Computed values

- rhombohedral Sc₄ZrN₂ (R3m): r2SCAN meta-GGA (remark: the magnetic order is undecided) maximum atomic magnetic moment μ_max 0.42 μ_B, saturation magnetisation μ_0M_s 0.00 T, magnitude of the spin polarization at the Fermi level 0.00 %, energy by which FM order is favored over the best competing order -6 meV per magnetic atom
- Mg(0001) on a SiGe(110) substrate: r2SCAN+rVV10 shortest distance across the interface 2.65 Å, interface dipole -0.891 eV
- (10-10)-oriented trigonal ordered Sn₀.₂₅Si₀.₇₅O₂ surface (P3₂21): r2SCAN meta-GGA (remark: may be polar) surface energy γ 1.51 J/m2
- monoclinic Li₃PuTi₂S₆ (C2/m): r2SCAN meta-GGA N(EF) with SOC 0.12 per eV per atom
- orthorhombic La₂Cu₃Ga (Pmm2): r2SCAN meta-GGA La-5d N(EF) per eV per La atom 0.83, La-4f N(EF) per eV per La atom 0.10, Cu-3d N(EF) per eV per Cu atom 0.070, Ga-4s N(EF) per eV per Ga atom 0.035, Ga-4p N(EF) per eV per Ga atom 0.66
- tetragonal ErPt₂Si₂ (P4/nmm): r2SCAN meta-GGA elastic stiffness constant C11 235 GPa, elastic stiffness constant C12 104 GPa, elastic stiffness constant C13 158 GPa, elastic stiffness constant C33 244 GPa, elastic stiffness constant C44 63.3 GPa, elastic stiffness constant C66 1.7 GPa
- tetragonal LaCuOS (P4/nmm): HSEsol theoretical bandgap energy 2.84 eV; vs experiment: band gap 3.1 eV (ZrCuSiAs type)
- cubic Pt₃Ga₇ (Im-3m): r2SCAN meta-GGA (remark: without LO-TO splitting) highest Γ-point phonon frequency 238 cm-1
- tetragonal Ba₂YNbO₆ (I4/m), p-type transport: HSE06 + spin-orbit coupling Seebeck coefficient S at T = 300 K and doping concentration 1e+18 cm⁻³ 766 uV/K, Seebeck coefficient S at T = 300 K and doping concentration 1e+19 cm⁻³ 568 uV/K, Seebeck coefficient S at T = 300 K and doping concentration 1e+20 cm⁻³ 370 uV/K, Seebeck coefficient S at T = 300 K and doping concentration 1e+21 cm⁻³ 174 uV/K
- monoclinic HfO2 (P21/c), N on O's site next to Ta on Hf's site: HSE06 hybrid DFT M_tot (q = +3) 1 μ_B, M_tot (q = 0) 0 μ_B, M_tot (q = -1) 1 μ_B, M_tot (q = -2) 2 μ_B
- ZnCoO3 (C2/c), at 300 K: r2SCAN+U phonon frequency below which 50% of the heat is carried 58 cm-1, phonon frequency below which 90% of the heat is carried 124 cm-1
- rhombohedral PbZr(BO₃)₂ (R-3c): r2SCAN shifted to the HSE06 gap + spin-orbit coupling E_onset (direct absorption, α = 1/μm) 5.04 eV, theoretical excess of the optical onset over the energy gap 0.18 eV, E_onset (direct absorption, α = 10/μm) 5.07 eV, direct absorption coefficient at 589 nm 0.00 per μm, η_max of an ideal 0.5 μm thick solar cell (direct transitions only) 0.0 %
- trigonal Sr₃Fe₃NbSi₂O₁₄ (P321): r2SCAN+U average atomic basin volume of strontium from Bader analysis 17.3 Å3, average atomic basin volume of iron from Bader analysis 8.7 Å3, average atomic basin volume of niobium from Bader analysis 8.8 Å3, average atomic basin volume of silicon from Bader analysis 2.9 Å3, average atomic basin volume of oxygen from Bader analysis 15.4 Å3
- Na2PbO2 (Pbcn): r2SCAN meta-GGA shear modulus 15.7 GPa, Young modulus 40.7 GPa, Poisson's coefficient ν 0.30, theoretical density 5.49 g/cc, bulk modulus under hydrostatic loading 31.1 GPa, universal anisotropy index (5G_V/GR + KV/KR − 6) 2.7
- cubic Ca₂PdO₄ (Fd-3m): PBEsol+SOC density of states N(E) averaged over approximately EF ± 0.4 eV 1.018 states/eV per atom
- monoclinic Ba₈Mn₄O₁₃ (C2): r2SCAN+U theoretical density 5.85 g/cc
- cubic TiTaMoRh (F-43m): DFT (PBEsol) theoretical bandgap energy 0.00 eV
- delafossite CuCoO₂: r2SCAN meta-GGA theoretical bandgap energy 1.01 eV
- monoclinic CaVO(AsO₄) (P2₁): r2SCAN meta-GGA 2p-projected electron count per O site in the occupied bands 5.0, occupied O 2p band center relative to the valence band maximum -5.68 eV
- Mg2SnS (R-3m): r2SCAN meta-GGA heat of formation -0.86 eV per atom
- FeGaV3Se8 (R3m): r2SCAN meta-GGA theoretical bandgap energy 0.00 eV
- P-3m1 CaZn2P2(0001) on P2/c ZnWO4(010): r2SCAN+rVV10 work of separation W_sep 0.56 J/m2, shortest distance across the interface 2.17 Å, interface dipole 0.31 eV
- CuHgGaTe3 (Cm): HSE06 with spin-orbit coupling bandgap calculated using HSE06 with SOC 0.29 eV, HSE06 spin splitting at the valence band maximum 20 meV, HSE06 linear spin-splitting constant α_VBM 1.32 eV Å, Rashba contribution to the spin texture at the valence band edge (HSE06) 79 %, proportion of spin along one axis at the top of the valence band (HSE06 functional) 90 %, HSE06-calculated overall uniaxial share of spin polarisation at the valence band edge 79 %
- PN4H8Cl (Pbcn): r2SCAN+rVV10 elastic stiffness constant C11 14.5 GPa, elastic stiffness constant C12 8.0 GPa, elastic stiffness constant C13 16.8 GPa, elastic stiffness constant C22 49.1 GPa, elastic stiffness constant C23 16.0 GPa, elastic stiffness constant C33 50.3 GPa
- tetragonal La₂PdPt₄Si₃ (P-4m2): r2SCAN meta-GGA real relative permittivity (n² − k²) at 633 nm 0.42, imaginary dielectric function ε2(633 nm) 15
- monoclinic TlAcW₂O₈ (C2/c): HSE06 hybrid DFT theoretical bandgap energy 4.92 eV
- cubic Ba₂As (Fm-3m): r2SCAN meta-GGA density of states N(E) averaged over approximately EF ± 0.2 eV 0.613 states/eV per atom, Fermi-surface average of vF 4.107 10⁵ m/s, shear modulus (VRH average) 12.18 GPa, Young's modulus E in the Hill approximation 32.08 GPa, elastic constant C11 59.26 GPa, elastic constant C12 14.32 GPa
- monoclinic Rb₃AcNp₂S₆ (C2/m): r2SCAN+rVV10 energy above the convex hull 5 meV per atom, cohesive energy of the solid 4.89 eV per atom, theoretical density 5.32 g/cc, ΔHf (incl. SOC) -1.940 eV per atom
- orthorhombic CoIn₂Sn (Cmcm): r2SCAN meta-GGA heat of formation 0.09 eV per atom
- orthorhombic LiCuNpS₃ (Cmcm): r2SCAN meta-GGA conduction-band density-of-states effective mass 11 mₑ, effective density of states for electrons at T = 300 K 9.2e+20 cm^-3, energy distance to the next-lowest conduction band with the same spin orientation 0.01 eV, effective mass of a hole (m*h) 4.8 mₑ, DOS effective mass m*_DOS (holes) 6.7 mₑ, 300 K effective density of valence-band states NV 4.4e+20 cm^-3
- anti-Ruddlesden–Popper Ba4As2O (I4/mmm): HSE06 + spin-orbit coupling Seebeck coefficient at zero doping and T = 600 K -276 uV/K, Seebeck coefficient at zero doping and T = 900 K -286 uV/K
- monoclinic CuMg₂Cl₆ (C2/m): r2SCAN+rVV10 shifted to the HSE06 gap long-wavelength index of refraction 1.81, high-frequency relative permittivity 3.26, index of refraction at 589 nm 1.92, Δn (long-wavelength limit) 0.038, optical anisotropy Δn (589 nm) 0.100, E_onset (direct absorption, α = 1/μm) 2.33 eV